DFT results

| Formula | Space group | Method | Result |
|---|---|---|---|
| tolovkite (IrSbS) | P2$_1$3 | r²SCAN | unsigned quadrupole coupling constant (QCC) of S 3.22 MHz; highest NQR transition frequency for S 1.61 MHz |
| magnesium zirconium oxide Mg$_2$ZrO$_4$ | C2/m | r²SCAN | unsigned quadrupole coupling constant (QCC) of Zr 58.5 MHz; highest NQR transition frequency for Zr 16.6 MHz |